When Pd<sub>9</sub>InSb<sub>2</sub> (space group P-3m1) is calculated with SevenNet-0 (machine-learned potential), the volume of the unit cell is 199.6 Å³, the number of atoms in the cell is 12 and the volume per atom is 16.63 Å³.

We ran r²SCAN+D3(BJ) on SnO<sub>2</sub> (space group P6<sub>3</sub>mc) and found that its volume of the unit cell (Z = 2) is 77.18 Å³ and its volume per atom is 12.86 Å³.

When ScAlPAs (space group Cm) is calculated with GGA-PBEsol, the volume of the unit cell is 383.4 Å³ and the number of atoms in the cell is 16.

We ran r²SCAN+rVV10 on KZnP (space group P6<sub>3</sub>/mmc) and found that its volume of the unit cell is 142.4 Å³ and its number of atoms in the cell is 6.

We ran r²SCAN on CdZn<sub>6</sub>S<sub>7</sub> (space group R3m) and found that its volume of the unit cell (hexagonal axes) is 853.8 Å³ and its number of formula units Z is 3.

We ran PET-MAD-S 1.6 (machine-learned potential) on PbTe (space group P6<sub>3</sub>/mmc) and found that its volume of the unit cell (Z = 2) is 141.9 Å³ and its volume per atom is 35.47 Å³.

We ran GGA-PBE on HfTa<sub>3</sub>C<sub>2</sub>P<sub>2</sub> (space group P3m1) and found that its volume of the unit cell is 113.6 Å³ and its number of atoms in the cell is 8.

We ran r²SCAN on Fe<sub>6</sub>Ge<sub>2</sub>Si (space group P-62m) and found that its volume of the unit cell (Z = 1) is 109.4 Å³.

When Al2AsSb (space group P3m1) is calculated with r²SCAN+rVV10, the volume of the unit cell (4 atoms) is 103.7 Å³ and the volume per atom is 25.92 Å³.

When HfSiN2O (space group P21) is calculated with GGA-PBE, the volume of the unit cell (10 atoms) is 158.5 Å³.

When CsNaAg2Se2 (space group P-3m1) is calculated with r²SCAN+rVV10, the volume of the unit cell is 156.5 Å³ and the number of atoms in the cell is 6.

We ran PET-OMat-S (machine-learned potential) on Ni<sub>6</sub>PtGe<sub>4</sub> (space group P3m1) and found that its volume of the unit cell (Z = 1) is 147.9 Å³ and its volume per atom is 13.45 Å³.

When AlMo (space group R-3m) is calculated with r²SCAN, the volume of the unit cell (hexagonal axes) is 92.72 Å³ and the number of formula units Z is 3.

When ZrP<sub>2</sub> (space group P6/mmm) is calculated with WC, the volume of the unit cell (3 atoms) is 48.69 Å³.

When Zr3S2Te4 (space group P3m1) is calculated with rev-vdW-DF2, the volume of the unit cell (9 atoms) is 246.8 Å³ and the volume per atom is 27.43 Å³.

When Li<sub>3</sub>PSe<sub>4</sub> (space group I-42m) is calculated with PET-OMAD-S (machine-learned potential), the volume of the unit cell is 358.9 Å³ and the number of atoms in the cell is 16.

We ran r²SCAN+rVV10 on Na2NiZnO4 (space group P2/m) and found that its volume of the unit cell (Z = 1) is 79.46 Å³.

We ran GGA-PBE on MgZnO<sub>2</sub> (space group Cmmm) and found that its volume of the unit cell is 205.3 Å³ and its number of formula units Z is 4.

When TaTi<sub>2</sub>Fe (space group Ama2) is calculated with GGA-PBEsol, the volume of the unit cell is 237.4 Å³, the number of formula units Z is 4 and the volume per atom is 14.84 Å³.

We ran GGA-PBEsol on Sr<sub>4</sub>ZnCdO<sub>6</sub> (space group C2/m) and found that its volume of the unit cell is 369.8 Å³ and its number of formula units Z is 2.

We ran PET-OMat-S (machine-learned potential) on Ta<sub>7</sub>Mo (space group Cmmm) and found that its volume of the unit cell is 286.8 Å³, its number of formula units Z is 2 and its volume per atom is 17.92 Å³.

When FrRbKH<sub>3</sub> (space group C2/m) is calculated with r²SCAN+rVV10, the volume of the unit cell is 647.1 Å³ and the number of atoms in the cell is 24.

When CdHgSeTe (space group Pmm2) is calculated with LDA, the volume of the unit cell (4 atoms) is 122.8 Å³.

When Sr<sub>2</sub>CoNbO<sub>6</sub> (space group Fm-3m) is calculated with PET-OMat-S (machine-learned potential), the volume of the unit cell is 487.0 Å³ and the number of formula units Z is 4.

When Sn<sub>2</sub>HfTiO<sub>6</sub> (space group I4mm) is calculated with SevenNet-0 (machine-learned potential), the volume of the unit cell is 282.0 Å³ and the number of formula units Z is 2.

When Pb<sub>2</sub>TiSiO<sub>6</sub> (space group P4/mmm) is calculated with MACE-MPA-0 (machine-learned potential), the volume of the unit cell is 116.7 Å³ and the number of atoms in the cell is 10.

We ran vdW-DF on fcc Ir and found that its volume of the unit cell (4 atoms) is 60.25 Å³.

We ran r²SCAN on NbTi2W3N6 (space group P3m1) and found that its volume of the unit cell (Z = 1) is 121.0 Å³ and its volume per atom is 10.08 Å³.

When TaCo2Al (space group Fm-3m) is calculated with optB88-vdW, the volume of the unit cell is 211.6 Å³ and the number of atoms in the cell is 16.

We ran PET-OMAD-S (machine-learned potential) on Ti<sub>2</sub>TaMo<sub>3</sub> (space group Cmmm) and found that its volume of the unit cell is 187.9 Å³ and its number of formula units Z is 2.

When BaAs2 (space group P21/m) is calculated with r²SCAN, the volume of the unit cell is 175.8 Å³, the number of atoms in the cell is 6 and the volume per atom is 29.30 Å³.

When In3Al3Sb2As4 (space group P3m1) is calculated with MACE-MPA-0 (machine-learned potential), the volume of the unit cell (12 atoms) is 342.6 Å³.